Simulation summary

r2SCAN run on ZrIn in I4_1/amd finished: 4d-projected local density of states at the Fermi level per eV per zirconium atom = 0.61, 5s-projected local density of states at the Fermi level per eV per indium atom = 0.012, 5p-projected local density of states at the Fermi level per eV per indium atom = 0.14
r2SCAN run on Ti3AuGa2 in P4/mmm finished: 3d-projected local density of states at the Fermi level per eV per titanium atom = 1.14, 5d-projected local density of states at the Fermi level per eV per gold atom = 0.15, 4s-projected local density of states at the Fermi level per eV per gallium atom = 0.016, 4p-projected local density of states at the Fermi level per eV per gallium atom = 0.16
r2SCAN run on Y2MgCu2 in C2/c finished: 4d-projected local density of states at the Fermi level per eV per yttrium atom = 1.18, 3d-projected local density of states at the Fermi level per eV per copper atom = 0.084
r2SCAN run on Mg5MnAg6 in Immm finished: 3d-projected local density of states at the Fermi level per eV per manganese atom = 0.46, 4d-projected local density of states at the Fermi level per eV per silver atom = 0.027
r2SCAN run on Sr2Au6ZnGe in C2/m finished: 4d-projected local density of states at the Fermi level per eV per strontium atom = 0.34, 5d-projected local density of states at the Fermi level per eV per gold atom = 0.065, 3d-projected local density of states at the Fermi level per eV per zinc atom = 0.008, 4s-projected local density of states at the Fermi level per eV per germanium atom = 0.056, 4p-projected local density of states at the Fermi level per eV per germanium atom = 0.47
r2SCAN run on Rh5Pt6In in Cmmm finished: 4d-projected local density of states at the Fermi level per eV per rhodium atom = 1.64, 5d-projected local density of states at the Fermi level per eV per platinum atom = 0.93, 5s-projected local density of states at the Fermi level per eV per indium atom = 0.043, 5p-projected local density of states at the Fermi level per eV per indium atom = 0.13
r2SCAN run on Ac2Al3Si in Pmm2 finished: 6d-projected local density of states at the Fermi level per eV per actinium atom = 0.71, 5f-projected local density of states at the Fermi level per eV per actinium atom = 0.067, 3p-projected local density of states at the Fermi level per eV per aluminum atom = 0.17, 3p-projected local density of states at the Fermi level per eV per silicon atom = 0.10
r2SCAN run on Sr2CaPd8Pt in R-3m finished: 4d-projected local density of states at the Fermi level per eV per strontium atom = 0.13, 3d-projected local density of states at the Fermi level per eV per calcium atom = 0.13, 4d-projected local density of states at the Fermi level per eV per palladium atom = 0.83, 5d-projected local density of states at the Fermi level per eV per platinum atom = 0.97
r2SCAN run on Sc4Ni3Pt2 in C2/m finished: 3d-projected local density of states at the Fermi level per eV per scandium atom = 0.55, 3d-projected local density of states at the Fermi level per eV per nickel atom = 0.45, 5d-projected local density of states at the Fermi level per eV per platinum atom = 0.25
r2SCAN run on BaCoIn6 in P4/mmm finished: 5d-projected local density of states at the Fermi level per eV per barium atom = 0.31, 3d-projected local density of states at the Fermi level per eV per cobalt atom = 0.30, 5s-projected local density of states at the Fermi level per eV per indium atom = 0.039, 5p-projected local density of states at the Fermi level per eV per indium atom = 0.21
r2SCAN run on Ni3CuBe2 in P4/mmm finished: 3d-projected local density of states at the Fermi level per eV per nickel atom = 0.39, 3d-projected local density of states at the Fermi level per eV per copper atom = 0.15
r2SCAN run on CeZnGeO in P4/nmm finished: 5d-projected local density of states at the Fermi level per eV per cerium atom = 0.027, 4f-projected local density of states at the Fermi level per eV per cerium atom = 1.08, 3d-projected local density of states at the Fermi level per eV per zinc atom = 0.003, 4s-projected local density of states at the Fermi level per eV per germanium atom = 0.015, 4p-projected local density of states at the Fermi level per eV per germanium atom = 0.089, 2p-projected local density of states at the Fermi level per eV per oxygen atom = 0.023
r2SCAN run on La2MgCo in C2/m finished: 5d-projected local density of states at the Fermi level per eV per lanthanum atom = 0.89, 4f-projected local density of states at the Fermi level per eV per lanthanum atom = 0.083, 3d-projected local density of states at the Fermi level per eV per cobalt atom = 0.51
r2SCAN run on Ba2Rh4BiSb3 in P-4m2 finished: 5d-projected local density of states at the Fermi level per eV per barium atom = 0.46, 4d-projected local density of states at the Fermi level per eV per rhodium atom = 0.85, 6s-projected local density of states at the Fermi level per eV per bismuth atom = 0.063, 6p-projected local density of states at the Fermi level per eV per bismuth atom = 0.40, 5s-projected local density of states at the Fermi level per eV per antimony atom = 0.043, 5p-projected local density of states at the Fermi level per eV per antimony atom = 0.49
r2SCAN run on CuPdS2 in Pmna finished: 3d-projected local density of states at the Fermi level per eV per copper atom = 0.34, 4d-projected local density of states at the Fermi level per eV per palladium atom = 0.12, 3p-projected local density of states at the Fermi level per eV per sulfur atom = 0.29
r2SCAN run on Co2Si3P in P-4m2 finished: 3d-projected local density of states at the Fermi level per eV per cobalt atom = 0.30, 3p-projected local density of states at the Fermi level per eV per silicon atom = 0.13, 3p-projected local density of states at the Fermi level per eV per phosphorus atom = 0.12
r2SCAN run on Mg3Rh2Zn4 in C2/m finished: 4d-projected local density of states at the Fermi level per eV per rhodium atom = 0.45, 3d-projected local density of states at the Fermi level per eV per zinc atom = 0.005
r2SCAN run on La2NiAuN in P4/mmm finished: 5d-projected local density of states at the Fermi level per eV per lanthanum atom = 0.79, 4f-projected local density of states at the Fermi level per eV per lanthanum atom = 0.12, 3d-projected local density of states at the Fermi level per eV per nickel atom = 0.98, 5d-projected local density of states at the Fermi level per eV per gold atom = 0.074, 2p-projected local density of states at the Fermi level per eV per nitrogen atom = 0.26
r2SCAN run on Sc3Au2Al4 in C2/m finished: 3d-projected local density of states at the Fermi level per eV per scandium atom = 1.04, 5d-projected local density of states at the Fermi level per eV per gold atom = 0.12, 3p-projected local density of states at the Fermi level per eV per aluminum atom = 0.26
r2SCAN run on MnPt4Zn3 in I4/mmm finished: 3d-projected local density of states at the Fermi level per eV per manganese atom = 0.18, 5d-projected local density of states at the Fermi level per eV per platinum atom = 0.15, 3d-projected local density of states at the Fermi level per eV per zinc atom = 0.007
r2SCAN run on Sc3Ru3Ge2As in P-62m finished: 3d-projected local density of states at the Fermi level per eV per scandium atom = 0.31, 4d-projected local density of states at the Fermi level per eV per ruthenium atom = 0.69, 4s-projected local density of states at the Fermi level per eV per germanium atom = 0.007, 4p-projected local density of states at the Fermi level per eV per germanium atom = 0.22, 4s-projected local density of states at the Fermi level per eV per arsenic atom = 0.036, 4p-projected local density of states at the Fermi level per eV per arsenic atom = 0.11
r2SCAN run on Ca2YAg in P4mm finished: 3d-projected local density of states at the Fermi level per eV per calcium atom = 0.35, 4d-projected local density of states at the Fermi level per eV per yttrium atom = 0.98, 4d-projected local density of states at the Fermi level per eV per silver atom = 0.047
r2SCAN run on Fe3PtAs4 in Pm finished: 3d-projected local density of states at the Fermi level per eV per iron atom = 0.72, 5d-projected local density of states at the Fermi level per eV per platinum atom = 0.19, 4s-projected local density of states at the Fermi level per eV per arsenic atom = 0.039, 4p-projected local density of states at the Fermi level per eV per arsenic atom = 0.20
r2SCAN run on Sc3Ru in Pnma finished: 3d-projected local density of states at the Fermi level per eV per scandium atom = 0.66, 4d-projected local density of states at the Fermi level per eV per ruthenium atom = 0.19